DFT results

formula  symmetry  theory  result
FIn3Ir  Cmmm  r²SCAN+rVV10  cell volume 529.0 Å³; number of formula units Z 4
OSr  P6_3/mmc  r2SCAN  cell volume (4 atoms) 81.24 Å³
Ba2GeTe  Cmcm  r²SCAN+rVV10  cell volume 615.8 Å³; number of formula units Z 4
Pb2Cl3F  P42/mcm  HSE06  cell volume (12 atoms) 311.9 Å³